orthorhombic LaWO4 (space group Cmmm, orthorhombic)
functional: r2SCAN
volume of the conventional unit cell (Z = 2): 173.4 Å³

orthorhombic PbHfF6 (space group Cmme, orthorhombic)
functional: r2SCAN
cell volume V: 447.4 Å³
number of formula units Z: 4
volume per atom: 13.98 Å³

tetragonal lithium aluminum diselenide (space group I-42d, tetragonal)
functional: PET-MAD-S 1.6 (machine-learned potential)
unit cell volume (16 atoms): 371.8 Å³
volume per atom: 23.24 Å³

C2N2S (space group Pbca)
functional: r2SCAN+D3(BJ)-ATM
volume of the unit cell: 684.0 Å³
number of atoms in the cell: 40
volume per atom: 17.10 Å³

C3H5Br5NNb (space group Pna21)
functional: rVV10
unit-cell volume (Z = 4): 1148 Å³

orthorhombic Sc2Fe4SiGeC2 (space group Amm2, orthorhombic)
functional: r2SCAN
unit-cell volume: 245.0 Å³
number of formula units Z: 2

tetragonal Sc2TaBiO8 (space group I-4, tetragonal)
functional: PET-MAD-S 1.6 (machine-learned potential)
unit-cell volume: 272.9 Å³
number of atoms in the cell: 24

Cs2Ag2ZrSe4 (space group P1)
functional: HSE06
unit cell volume: 628.2 Å³
number of atoms in the cell: 18

Rb3FeBr5 (space group Ibam)
functional: r2SCAN+U+rVV10
volume of the conventional unit cell: 1226 Å³
number of formula units Z: 4
volume per atom: 34.06 Å³

TaWRu4Rh2 (space group C2/m)
functional: PBEsol
unit-cell volume: 225.1 Å³
number of atoms in the cell: 16
volume per atom: 14.07 Å³

tetragonal Mo9PtCoCu (space group P4mm, tetragonal)
functional: MACE-MPA-0 (machine-learned potential)
unit cell volume (Z = 1): 178.9 Å³
volume per atom: 14.91 Å³

Zr6AuSn (space group Pm-3)
functional: r2SCAN
unit cell volume (8 atoms): 172.2 Å³

AgMgAuSiTe4 (space group I-4)
functional: r2SCAN+rVV10
cell volume: 486.4 Å³
number of formula units Z: 2

monoclinic Ba2Pd2Ag (space group C2/c, monoclinic)
functional: MACE-MPA-0 (machine-learned potential)
volume of the unit cell: 556.9 Å³
number of formula units Z: 4

GeSe (space group P63mc)
functional: optB86b-vdW
cell volume: 97.96 Å³
number of formula units Z: 2
volume per atom: 24.49 Å³

hexagonal RbNa2Sc2InO6 (space group P63/mmc, hexagonal)
functional: HSE06
volume of the conventional unit cell: 309.1 Å³
number of formula units Z: 2